Calculations on Rb2Al(IO3)6 (space group R-3) with r2SCAN yield an oxygen 2p occupation number per atom of 4.9 and a barycentre of the filled part of the O 2p band referenced to the Fermi energy of -2.26 eV.
Calculations on Sr2YCu2CoO7 (space group Ima2) with r2SCAN+U yield an yttrium 4d occupation number per atom of 1.2, an occupied Y 4d band centre relative to the VBM of -3.93 eV, a copper 3d occupation number per atom of 9.2, an occupied Cu 3d band centre relative to the VBM of -2.70 eV, a cobalt 3d occupation number per atom of 6.9 and an occupied Co 3d band centre relative to the VBM of -4.73 eV.
With r2SCAN, we obtain for cesium iodate (space group Pmn2₁) a cesium 5p occupation number per atom of 6.0, an occupied Cs 5p band centre relative to the VBM of -6.20 eV, an iodine 5p occupation number per atom of 2.3, an occupied I 5p band centre relative to the VBM of -4.85 eV, an oxygen 2p occupation number per atom of 5.0 and an occupied O 2p band centre relative to the VBM of -2.03 eV.
Calculations on Mn(NH₃)₂I₂ (space group C2/m) with r2SCAN+U+rVV10 yield an iodine 5p occupation number per atom of 5.6 and an occupied I 5p band centre relative to the VBM of -1.52 eV.
With r2SCAN+rVV10, we obtain for Ta₂PdSe₆ (space group C2/m) a palladium 4d occupation number per atom of 9.0, a barycentre of the filled part of the Pd 4d band referenced to the Fermi energy of -3.32 eV, a tantalum 5d occupation number per atom of 3.7, a selenium 4p occupation number per atom of 4.3 and a barycentre of the filled part of the Se 4p band referenced to the Fermi energy of -3.37 eV.
With r2SCAN, we obtain for ZrPdZnAl (space group F4̄3m) an aluminum 3p occupation number per atom of 2.7 and a barycentre of the filled part of the Al 3p band referenced to the Fermi energy of -3.58 eV.
With r2SCAN+rVV10, we obtain for C7H3Cl2N (space group C2/m) a carbon 2p occupation number per atom of 2.7, an occupied C 2p band centre relative to the VBM of -4.68 eV, a hydrogen 1s occupation number per atom of 0.7, an occupied H 1s band centre relative to the VBM of -5.35 eV, a nitrogen 2p occupation number per atom of 3.5 and an occupied N 2p band centre relative to the VBM of -2.97 eV.
With r2SCAN, we obtain for Zr₂CoIr₂CuAl₂ (space group P4̄m2) a zirconium 4d occupation number per atom of 3.1, a barycentre of the filled part of the Zr 4d band referenced to the Fermi energy of -3.09 eV, a cobalt 3d occupation number per atom of 7.8, a barycentre of the filled part of the Co 3d band referenced to the Fermi energy of -2.28 eV, an iridium 5d occupation number per atom of 8.0 and a barycentre of the filled part of the Ir 5d band referenced to the Fermi energy of -3.24 eV.
With r2SCAN, we obtain for VFeCu (space group Cmcm) a vanadium 3d occupation number per atom of 4.0, a barycentre of the filled part of the V 3d band referenced to the Fermi energy of -2.32 eV, an iron 3d occupation number per atom of 6.7, a barycentre of the filled part of the Fe 3d band referenced to the Fermi energy of -3.02 eV, a copper 3d occupation number per atom of 9.7 and a barycentre of the filled part of the Cu 3d band referenced to the Fermi energy of -3.38 eV.
Calculations on C₈H₁₁N₅O₄ (space group P1̄) with r2SCAN+rVV10 yield a nitrogen 2p occupation number per atom of 3.9 and an occupied N 2p band centre relative to the VBM of -4.25 eV.
Calculations on LaRh2Bi3 (space group Pmc21) with r2SCAN yield a bismuth 6s occupation number per atom of 1.8, a barycentre of the filled part of the Bi 6s band referenced to the Fermi energy of -11.04 eV, a bismuth 6p occupation number per atom of 3.1 and a barycentre of the filled part of the Bi 6p band referenced to the Fermi energy of -3.10 eV.
With r2SCAN, we obtain for Hf₂Ta₃Ru (space group P6₃/mmc) a hafnium 5d occupation number per atom of 2.9, a barycentre of the filled part of the Hf 5d band referenced to the Fermi energy of -1.51 eV, a tantalum 5d occupation number per atom of 4.0, a barycentre of the filled part of the Ta 5d band referenced to the Fermi energy of -1.94 eV, a ruthenium 4d occupation number per atom of 7.3 and a barycentre of the filled part of the Ru 4d band referenced to the Fermi energy of -2.88 eV.
With r2SCAN, we obtain for CuSCN (space group P63mc) a copper 3d occupation number per atom of 9.7, an occupied Cu 3d band centre relative to the VBM of -2.06 eV, a carbon 2p occupation number per atom of 2.2, an occupied C 2p band centre relative to the VBM of -5.88 eV, a nitrogen 2p occupation number per atom of 3.7 and an occupied N 2p band centre relative to the VBM of -5.78 eV.
With r2SCAN, we obtain for La2Pd4GeAs3 (space group P-4m2) an arsenic 4p occupation number per atom of 3.6 and a barycentre of the filled part of the As 4p band referenced to the Fermi energy of -3.74 eV.
With r2SCAN, we obtain for Ca₃Pd₃Ge (space group Cmcm) a palladium 4d occupation number per atom of 9.6, a barycentre of the filled part of the Pd 4d band referenced to the Fermi energy of -3.14 eV, a germanium 4s occupation number per atom of 1.6, a barycentre of the filled part of the Ge 4s band referenced to the Fermi energy of -8.61 eV, a germanium 4p occupation number per atom of 3.4 and a barycentre of the filled part of the Ge 4p band referenced to the Fermi energy of -2.89 eV.
With r2SCAN, we obtain for ScRuGa₂ (space group Fm3̄m) a gallium 4p occupation number per atom of 2.1 and a barycentre of the filled part of the Ga 4p band referenced to the Fermi energy of -3.28 eV.
Calculations on EuSbBS₄ (space group Pnma) with r2SCAN yield a boron 2p occupation number per atom of 2.3, a sulfur 3p occupation number per atom of 4.5 and an occupied S 3p band centre relative to the VBM of -4.29 eV.
Calculations on K2TiAt6 (space group Fm-3m) with r2SCAN+rVV10 yield a potassium 3p occupation number per atom of 6.0, an occupied K 3p band centre relative to the VBM of -14.11 eV, a titanium 3d occupation number per atom of 2.6, an occupied Ti 3d band centre relative to the VBM of -2.42 eV, an astatine 6p occupation number per atom of 5.4 and an occupied At 6p band centre relative to the VBM of -1.89 eV.
Calculations on EuRh2Si2 (space group I4/mmm) with r2SCAN yield a silicon 3p occupation number per atom of 2.7 and a barycentre of the filled part of the Si 3p band referenced to the Fermi energy of -3.74 eV.
With r2SCAN, we obtain for cesium tetradecahydrononaborate (space group P1̄) a cesium 5p occupation number per atom of 6.0, an occupied Cs 5p band centre relative to the VBM of -7.37 eV, a boron 2p occupation number per atom of 2.5, an occupied B 2p band centre relative to the VBM of -3.70 eV, a hydrogen 1s occupation number per atom of 0.9 and an occupied H 1s band centre relative to the VBM of -3.90 eV.
With r2SCAN+rVV10, we obtain for cotunnite (lead(II) chloride) (space group Pnma) a lead 6s occupation number per atom of 2.0, an occupied Pb 6s band centre relative to the VBM of -5.91 eV, a lead 6p occupation number per atom of 1.2, a chlorine 3p occupation number per atom of 5.5 and an occupied Cl 3p band centre relative to the VBM of -1.70 eV.
With r2SCAN+U, we obtain for CsFePO4·6H2O (space group Imm2) a phosphorus 3p occupation number per atom of 1.1, an occupied P 3p band centre relative to the VBM of -6.31 eV, an oxygen 2p occupation number per atom of 5.1 and an occupied O 2p band centre relative to the VBM of -5.07 eV.
With r2SCAN+rVV10, we obtain for C₁₅H₂₁Br₃ (space group R3) a carbon 2p occupation number per atom of 3.2, a hydrogen 1s occupation number per atom of 0.7, an occupied H 1s band centre relative to the VBM of -5.07 eV, a bromine 4p occupation number per atom of 5.2 and an occupied Br 4p band centre relative to the VBM of -1.68 eV.
With r2SCAN, we obtain for Au₄Zn₈Ga (space group Pmm2) a gallium 4p occupation number per atom of 2.6 and a barycentre of the filled part of the Ga 4p band referenced to the Fermi energy of -4.05 eV.
With r2SCAN+rVV10, we obtain for Rb₃As₂ (space group C2/c) a rubidium 4p occupation number per atom of 6.0, a barycentre of the filled part of the Rb 4p band referenced to the Fermi energy of -12.48 eV, an arsenic 4s occupation number per atom of 1.7, a barycentre of the filled part of the As 4s band referenced to the Fermi energy of -9.96 eV, an arsenic 4p occupation number per atom of 4.2 and a barycentre of the filled part of the As 4p band referenced to the Fermi energy of -1.89 eV.
Calculations on ScMgCu₄Zn₂ (space group P4/mmm) with r2SCAN yield a scandium 3d occupation number per atom of 2.2, a barycentre of the filled part of the Sc 3d band referenced to the Fermi energy of -2.20 eV, a copper 3d occupation number per atom of 9.8, a barycentre of the filled part of the Cu 3d band referenced to the Fermi energy of -3.29 eV, a zinc 3d occupation number per atom of 10 and a barycentre of the filled part of the Zn 3d band referenced to the Fermi energy of -7.34 eV.
Calculations on La₂CuZn₃ (space group Fmmm) with r2SCAN yield a lanthanum 5d occupation number per atom of 2.7, a barycentre of the filled part of the La 5d band referenced to the Fermi energy of -1.95 eV, a lanthanum 4f occupation number per atom of 0.2, a barycentre of the filled part of the La 4f band referenced to the Fermi energy of -1.24 eV, a copper 3d occupation number per atom of 9.7 and a barycentre of the filled part of the Cu 3d band referenced to the Fermi energy of -3.03 eV.
Calculations on Mn2S3 (space group P-31c) with r2SCAN yield a manganese 3d occupation number per atom of 5.3, a barycentre of the filled part of the Mn 3d band referenced to the Fermi energy of -3.61 eV, a sulfur 3p occupation number per atom of 4.8 and a barycentre of the filled part of the S 3p band referenced to the Fermi energy of -3.68 eV.
With r2SCAN, we obtain for 27R-silicon carbide a silicon 3p occupation number per atom of 2.0, a carbon 2p occupation number per atom of 3.8 and an occupied C 2p band centre relative to the VBM of -3.68 eV.
Calculations on Sr₃Cu₉Ga₂ (space group Immm) with r2SCAN yield a copper 3d occupation number per atom of 9.8, a barycentre of the filled part of the Cu 3d band referenced to the Fermi energy of -3.11 eV, a gallium 4s occupation number per atom of 1.5, a barycentre of the filled part of the Ga 4s band referenced to the Fermi energy of -6.66 eV, a gallium 4p occupation number per atom of 3.1 and a barycentre of the filled part of the Ga 4p band referenced to the Fermi energy of -2.90 eV.
With r2SCAN+rVV10, we obtain for (NH4)2S2O5 (space group Pnma) a nitrogen 2p occupation number per atom of 4.2, an occupied N 2p band centre relative to the VBM of -8.46 eV, a hydrogen 1s occupation number per atom of 0.5, an occupied H 1s band centre relative to the VBM of -8.54 eV, a sulfur 3p occupation number per atom of 2.2 and an occupied S 3p band centre relative to the VBM of -6.18 eV.
With r2SCAN, we obtain for Mg₄TaPt₅ (space group P4/mmm) a tantalum 5d occupation number per atom of 4.0, a barycentre of the filled part of the Ta 5d band referenced to the Fermi energy of -2.92 eV, a platinum 5d occupation number per atom of 9.3 and a barycentre of the filled part of the Pt 5d band referenced to the Fermi energy of -3.52 eV.